Calculated properties

| Formula | Space group | Functional | Result | expt. |
|---|---|---|---|---|
| Y2AuIn | Amm2 | r2SCAN meta-GGA | stiffness matrix element C$_{11}$ 122 GPa; stiffness matrix element C$_{12}$ 65.3 GPa; stiffness matrix element C$_{13}$ 53.4 GPa; stiffness matrix element C$_{22}$ 91.1 GPa; stiffness matrix element C$_{23}$ 45.9 GPa; stiffness matrix element C$_{33}$ 135 GPa | - |
| Rb$_{2}$CaPaS$_{4}$ | P2/m | r²SCAN+rVV10 | [101]-direction electron mass 1.2 m₀; electron effective mass along b 2.6 m₀; electron effective mass along a direction 5° from [10$\bar{1}$] 5.4 m₀ | - |
| Ca$_{2}$Pd$_{4}$Ge$_{3}$Sb | P$\bar{4}$m2 | r2SCAN meta-GGA | interband contribution to ε$_{2}$ at 0.5 eV 54; interband contribution to ε$_{2}$ at 0.75 eV 45; interband contribution to ε$_{2}$ at 1 eV 43; interband contribution to ε$_{2}$ at 1.25 eV 28; interband contribution to ε$_{2}$ at 1.5 eV 18; interband contribution to ε$_{2}$ at 2 eV 11 | - |
| Na$_{3}$BiMg$_{2}$O$_{6}$ | C2/m | r2SCAN meta-GGA | wavenumber of the most intense infrared band 353 cm⁻¹; intensity of the strongest IR band 1612 km/mol; total IR intensity 5501 km/mol; highest longitudinal-optic (LO) polar mode frequency 617 cm⁻¹ | - |
| MnCo$_{2}$Ni$_{8}$ | C2/m | MEAM (force field) | G$_{Hill}$ 83.58 GPa; aggregate Young's modulus Y (VRH) 218.7 GPa; Hill-averaged Poisson ratio 0.308; polycrystalline longitudinal sound velocity 5.879 km/s; transverse elastic wave velocity in the polycrystal 3.094 km/s; Debye temperature from elastic constants 461.6 K | - |
| C20H20I3N4O2Re | P-1 | r²SCAN+rVV10 | electric field gradient V$_{zz}$ at Re -64.6 ×10²¹ V/m²; η of the EFG at Re 0.06; magnitude of the Re quadrupole coupling constant 3030 MHz; highest zero-field quadrupole resonance frequency of the Re nuclei 908 MHz; electric field gradient V$_{zz}$ at O -8.11 ×10²¹ V/m²; η of the EFG at O 0.01 | - |
| TlVCl2F | P4/mmm | r²SCAN+U | m$_{e}$* 0.31 m₀ | - |
| Fe$_{2}$CoSi | Immm | r2SCAN meta-GGA | ΔE$_{f}$ -0.2 eV/atom | - |
| BaSr4Ca2 | C2/m | r2SCAN meta-GGA | rigidity modulus 5.3 GPa; elastic modulus 13.8 GPa; Poisson's ratio 0.31; volumetric mass density 2.52 g/cm3; bulk modulus 12.1 GPa; elastic anisotropy (universal index) 8.3 | - |
| Ba6PN | C2/m | r²SCAN+rVV10 | energy per unit area required to peel a layer from the bulk 38.7 meV/Å²; exfoliation energy 255 meV atom⁻¹; monolayer DOS at E$_{F}$ 0.46 per eV per atom; monolayer work function 2.45 eV; net magnetic moment of the monolayer 1.93 μB per formula unit | - |
| Hf2NiS4 | Cm | HSE06 hybrid DFT | volumetric mass density 6.767 g/cm3; mean nearest-neighbour distance 2.354 Å; length of lattice vector a 13.22 Å; cell length b 3.660 Å; length of lattice vector c 6.254 Å; ∠(a, c) of the conventional cell 118.1 degrees | - |
| cubic strontium nickel tungstate | Fm$\bar{3}$m | r²SCAN+U | E$_{hull}$ 7 meV atom⁻¹; volumetric mass density 6.92 g/cm3 | Sr2NiWO6 (tetragonal double perovskite, I4/m): density = 6.97 g/cm³ (powder, nanostructure, 292 K, X-ray density, nanocrystalline, 49 nm crystallites, XRD Rietveld refinement) |